DFT results

At the r²SCAN, with independent particles level, tetragonal SrRhGa₄Si₂ (P4/mmm, No. 123) shows a film's extinction coefficient k at 365 nm of 3.10 and a film's refractive index n at 365 nm of 2.60. At the r²SCAN, with independent particles level, orthorhombic Hf₄GaN₂ (Cmcm, No. 63) shows a film's extinction coefficient k at 365 nm of 2.39 and a film's refractive index n at 365 nm of 2.51. According to r²SCAN, with independent particles, rhombohedral FeCo₅Al₄ (R3̄m, No. 166) has a film's extinction coefficient k at 365 nm of 2.04 and a film's refractive index n at 365 nm of 2.09. At the r²SCAN+U with the gap of HSE06, with independent particles level, rhombohedral Nb₆V₃O₁₁ (R3̄m, No. 166) shows a film's extinction coefficient k at 365 nm of 1.67 and a film's refractive index n at 365 nm of 2.78. According to r²SCAN, with independent particles, orthorhombic Co₅B₁₆ (Pmma, No. 51) has a film's extinction coefficient k at 365 nm of 1.89 and a film's refractive index n at 365 nm of 2.76. At the r²SCAN, with independent particles level, Mg3Ag5 (Cmmm) shows a film's extinction coefficient k at 365 nm of 2.52 and a film's refractive index n at 365 nm of 0.68.